DFT results

1. CoTiAl3 (P3m1, No. 156): DFT (PBEsol) average volume per atom 15.5 Å^3/atom
2. KZnScS3 (Cmcm, No. 63): the Bethe-Salpeter equation (on r2SCAN's bands) BSE binding energy of the lowest singlet exciton 0.518 eV, E(first bright exciton) − E(S_1) 0.000 meV, energy of the first non-dark singlet exciton relative to the lowest singlet 0.000 meV, total oscillator strength of the first bright excitonic transition 0.72 per nm³, f_osc (first bright exciton, optimal polarization) 2.2 per nm³, exciton singlet–triplet splitting 67.4 meV
3. MnAuTe2 (I-42d, No. 122): DFT (r2SCAN) average volume per atom 30.2 Å^3/atom
4. Y(OH)3 (P21): r2SCAN+rVV10 energy relative to competing phases 30 meV/atom
5. (C2H3N)2(Br2) (C2/m): a fit to the RPA's screening (on r2SCAN's bands) reciprocal screening length 1.24 Å⁻¹
6. Pb4SSeTe2 (Pmm2, No. 25), +1.6% biaxial (010) strain at constant perpendicular cell length: mBJ+SOC hole eff. mass (directional harmonic avg.) 0.116 m₀
7. 1T-palladium ditelluride, -0.8% isotropic strain within the (0001) plane: SevenNet-0 (machine-learned potential) lowest optical phonon frequency at Γ (imaginary shown as negative) 59.94 1/cm
8. NbSn12 (Cmmm): DFT (r2SCAN) enthalpy of formation 0.10 eV per atom
9. beryllium tetrafluoroborate (I4_122, No. 98): DFT (r2SCAN) average volume per atom 16.8 Å^3/atom
10. MgZnSe2 (P3m1), +2% biaxial strain in the (0001) plane: DFT (LDA) hole eff. mass (directional harmonic avg.) 0.321 m₀
11. Ca3FeRhO6 (R-3c, No. 167): DFT (r2SCAN) crystal density 4.79 g cm⁻³, energy relative to competing phases 15 meV/atom, cohesive energy 5.42 eV per atom
12. Ti2MoCN2 (P3m1, No. 156): PET-OMat-S (machine-learned potential) enthalpy of formation -1.08 eV per atom